Simulation summary

[r²SCAN] Ga2Ti4VTa (space group I4/mmm, tetragonal): net moment = 0.30 μB/atom
[revTPSS] alpha-FeBiO3 (remark: in its own antiferromagnetic order): net moment = 0.00 μB/atom; vs measured: FeBiO3 (perovskite): saturation moment per atom = 0.01 μB (in a saturating field, 5 K, weak ferromagnetism of canted antiferromagnet, epitaxial film, SQUID magnetometry)
[vdW-DF-cx] antiperovskite Co4N: net moment = 1.22 μB/atom
[WC] CuCo4Fe3 (space group P4/mmm, tetragonal): net moment = 1.76 μB/atom
[r²SCAN] Rh5Mn3B2 (space group P4/mbm, tetragonal): net moment = 0.00 μB/atom
[r²SCAN] GaNiBi2O6 (space group R3, rhombohedral): net moment = 0.00 μB/atom
[r2SCAN+U] TlAcFe2O6 (space group Imm2): net moment = 0.00 μB/atom
[r²SCAN] MnSe (space group P63mc, hexagonal): net moment = 0.00 μB/atom
[r²SCAN] PuLa3O7 (space group Cmcm, orthorhombic): net moment = 0.00 μB/atom
[r²SCAN] Zn3FeZr2 (space group R-3m, rhombohedral): net moment = 0.09 μB/atom
[r²SCAN] TiGa3InSb5 (space group R3m, rhombohedral): net moment = 0.10 μB/atom
[r2SCAN+U+rVV10] ordered MnI1.5Br0.5 (space group P3m1, trigonal): net moment = 0.00 μB/atom
[r2SCAN+U+rVV10] Mn2Tl3I8 (space group C2/m, monoclinic): net moment = 0.71 μB/atom
[r²SCAN] CuSc3O (space group Pm-3m, cubic): net moment = 0.00 μB/atom
[r²SCAN] ZnS (space group Pa-3): net moment = 0.00 μB/atom
[PBEsol+U] VCsCl3 (space group P63/mmc, hexagonal), (0001)-plane biaxial strain: +0.5% (remark: doubtful): net moment = 0.60 μB/atom
[HSE] MgBa2C6O6N6 (space group R-3, rhombohedral): net moment = 0.00 μB/atom
[r²SCAN] Sc5Ru4Pb (space group R-3m): net moment = 0.00 μB/atom
[r²SCAN] KFeNp2S4 (space group Cmcm): net moment = 0.00 μB/atom
[r2SCAN+rVV10] NiBSb2 (space group P2/m, monoclinic): net moment = 0.00 μB/atom
[r2SCAN+rVV10] Cs3Ce3PaSe8 (space group R-3m): net moment = 0.13 μB/atom
[r2SCAN+rVV10] TlCuScCl6 (space group C2): net moment = 0.00 μB/atom
[r2SCAN+rVV10] In7Mg3Te8 (space group R-3m, rhombohedral): net moment = 0.00 μB/atom
[r²SCAN] RuLu2O6 (space group Pc, monoclinic): net moment = 0.00 μB/atom